Q: What does DFT-r2SCAN give for Al4Nb3O13F in #143?
A: The theoretical density is 4.78 g/cc, the formation energy ΔE_cp relative to the most competing phases is 25 meV per atom and the cohesive energy is 6.54 eV/atom.

Task: estimate the r2SCAN+rVV10 result for Ba(NH3)2Se2 in #2.
Answer: n(Ba 5p) per atom summed over filled states 6.0, barycentre of the filled part of the Ba 5p band referenced to the valence band edge E_v -12.39 eV, n(N 2p) per atom summed over filled states 4.3, barycentre of the filled part of the N 2p band referenced to the valence band edge E_v -5.87 eV, n(H 1s) per atom summed over filled states 0.5 and barycentre of the filled part of the H 1s band referenced to the valence band edge E_v -7.72 eV

Q: What does DFT-r2SCAN give for Hf4Fe3Cu in #123?
A: The Curie point is 412 K, the mean-field ordering temperature is 549 K, the T_CW is 465 K and the magnon energy bandwidth is 378 meV.

Task: estimate the DFT-r2SCAN result for Sc2MgTi in #123.
Answer: average QTAIM atomic volume of Sc 16.4 Å³, average QTAIM atomic volume of Mg 24.4 Å³ and average QTAIM atomic volume of Ti 32.4 Å³